Calculations on InAu6Ag2Sb [C2, monoclinic] with HISS yield a volume of the unit cell (Z = 2) of 371.3 Å³.

Calculations on Pb3S2Se [P21/m] with PET-MAD-S 1.6 (machine-learned potential) yield a volume of the unit cell of 332.0 Å³ and a number of atoms in the cell of 12.